Simulation summary

ordered SrCd2Al0.5In0.5Si in C2, P = 0.5 GPa by GGA-PBEsol => lowest q = 0 optical phonon frequency ν_opt (minus sign if imaginary) 49.34 cm-1
RbAg2SbS4 in P3221 by GGA-PBEsol => ΔH_f -0.4 eV per atom
Nb3Cr3N in Fd-3m, neutral missing nitrogen atom, N-rich regime by r²SCAN => unrelaxed defect formation energy 3.80 eV, net magnetic moment change Δμ -0.1 Bohr magnetons
Sr4BiP2 in I-42d by r2SCAN+rVV10 => bare Drude plasma energy 1.65 eV, lowest plasmon energy 12.69 eV, solar-weighted absorptance of an optically thick sample 72 %, VLT (10 nm film) 78 %, bandwidth of hyperbolic dispersion 0.00 eV, mean ε2 over 800–2500 nm (interband only, no Drude term) 7.0
MgTi2Mo in P4/mmm by r²SCAN => average QTAIM charge of Ti 0.56 e, average QTAIM charge of Mo -2.16 e
Ag2HgGeS4 in I-42m by r²SCAN => mean ε_∞ 7.87
V2O2F3 in P-1 by r2SCAN+U and HSE06 => largest ω_LO among the polar modes 861 cm-1
Sc2HfNi3 in Cmmm by r²SCAN => 450 nm reflectance 38 %, 550 nm reflectance 36 %, 633 nm reflectance 37 %, 650 nm reflectance 38 %